Calculated properties

Calculations on Sr₂CrAmO₆ in #14 with r2SCAN+U yield an on-site magnetic moment m_Cr of 2.33 μB and an on-site magnetic moment m_Am of 4.08 μB. With r2SCAN with HSE06 band edges, we obtain for Mn on Cu's site in monoclinic Cu2GeS3 in Cc (site 4a at 0.0 0.25 0.5) (remark: further charges may be stable) a number of unpaired electrons in the +1 charge state of 5. Calculations on RuIrF6 in P312 with HSE06 hybrid DFT yield a largest unsigned sphere-projected magnetic moment among ruthenium sites of 0.66 μB. With r2SCAN meta-GGA, we obtain for SrMg₂AuZn in #107 a density of electronic states at εF of 0.56 per eV per atom. With r2SCAN meta-GGA, we obtain for Na₂YKI₅Br in #1 a formation energy of -1.78 eV atom⁻¹. Calculations on Sr₃LaAl₃TaO₁₂ in #38 with r2SCAN meta-GGA yield a ⟨q_Bader⟩(Sr) of 1.62 e, a ⟨q_Bader⟩(La) of 2.16 e, a ⟨q_Bader⟩(Al) of 2.59 e, a ⟨q_Bader⟩(Ta) of 3.00 e and a ⟨q_Bader⟩(O) of -1.48 e. With r2SCAN meta-GGA, we obtain for ScTi3 in P63/mmc an unscreened Drude plasma frequency ħω_p of 3.13 eV, a lowest bare plasma energy over all polarisations of 2.93 eV, a first (lowest) plasmon energy of 6.49 eV, an αs (opaque sample) of 41 %, a luminous transmittance T_lum for a 10 nm thin film of 18 % and a width of the hyperbolic region of 0.00 eV. With r2SCAN meta-GGA, we obtain for Bi7Ta3O18 in C2/m a ν of the strongest IR band of 134 1/cm, a band strength A of the most intense IR absorption of 4856 km/mol, an IR intensity summed over all modes of 43048 km/mol and a largest ωLO among the polar modes of 877 1/cm. Calculations on Tm on Zn's site in Zn5Se4S in R3m (site 3a at 0 0 0) with r2SCAN with HSE06 band edges (remark: 4f levels left out) yield a (+/0) charge transition level above the VBM of 2.43 eV and a (+/0) charge transition level below the CBM of 0.02 eV. With r2SCAN+rVV10, we obtain for C₁₅H₁₇NO₃ in #4 an average volume per atom of 8.9 A^3/atom. With HSE06 hybrid DFT, we obtain for MgCdSi₂P₄ in #82 (+2.4% equibiaxial strain in (001), other strain components zero) a calculated min. direct gap of 2.085 eV, a strain energy per atom of 13.32 meV/atom and a mean in-plane normal stress in the tension-positive convention of 4.021 GPa. Calculations on Hf₆MoPd in #139 with r2SCAN meta-GGA yield an orbital-resolved DOS at EF for Hf 5d (eV⁻¹ per Hf atom) of 1.03, an orbital-resolved DOS at EF for Mo 4d (eV⁻¹ per Mo atom) of 0.96 and an orbital-resolved DOS at EF for Pd 4d (eV⁻¹ per Pd atom) of 0.52. With r2SCAN+rVV10, we obtain for BaScP in #129 a saturation magnetization of 0.012 T and a P(EF) of 19 %. Calculations on half-Heusler ScRhTe with r2SCANh yield an average volume per atom of 20.4 A^3/atom. Calculations on BaSe₂S in #113 (-3% axial strain in the [100] direction) with HSE06 hybrid DFT yield a calculated band gap of 1.77 eV. With r2SCAN+rVV10, we obtain for CaHAsO₄·2H₂O in #9 a ratio of bulk to shear moduli (K/G) of 2.65, a longitudinal sound velocity of 5.22 km s⁻¹, a transverse speed of sound of 2.61 km s⁻¹, a mean acoustic wave velocity of 2.93 km s⁻¹, a TD of 409 K and a theoretical minimum κL of 1.3 W/m-K.